First-principles data

[r2SCAN meta-GGA] TiAl12 in P63/m: conventional cell volume = 415.2 Å³, number of formula units Z = 2, volume per atom = 15.97 Å³
[PET-OMAD-S (machine-learned potential)] paraelectric LiNbO3: conventional cell volume (hexagonal axes) = 317.5 Å³, number of atoms in the cell = 30
[r2SCAN meta-GGA] intermetallic Ba7Sr6 in Cm, no. 8: conventional cell volume (26 atoms) = 1651 Å³, volume per atom = 63.49 Å³
[PBE+D3(BJ)] Ga4TeSe2S in P3m1, no. 156: conventional cell volume (8 atoms) = 201.8 Å³, volume per atom = 25.23 Å³
[r2SCAN+rVV10] intermetallic Pd2Cu5 in Cmmm, no. 65: conventional cell volume (Z = 4) = 346.1 Å³, volume per atom = 12.36 Å³
[r2SCAN+rVV10] cubic perovskite ScRh3B: conventional cell volume (Z = 1) = 67.90 Å³
[vdW-DF-C09] ScFeGe (scandium iron germanide) in P-62m, no. 189: conventional cell volume = 133.6 Å³, number of formula units Z = 3
[rev-vdW-DF2] WMoO6 (tungsten molybdenum oxide) in P21/m, no. 11: conventional cell volume (16 atoms) = 203.9 Å³
[r2SCAN meta-GGA] intermetallic Ag2Zn5Al in I4/mmm, no. 139: conventional cell volume (16 atoms) = 241.7 Å³, volume per atom = 15.11 Å³
[optB88-vdW] intermetallic CoFe in Amm2, no. 38: conventional cell volume (Z = 6) = 135.5 Å³
[DFT (PBE)] FeSe in P63/mmc: conventional cell volume (4 atoms) = 63.67 Å³
[PET-OMat-S (machine-learned potential)] CaAgAsO4 in Cmcm, no. 63: conventional cell volume (28 atoms) = 404.6 Å³, volume per atom = 14.45 Å³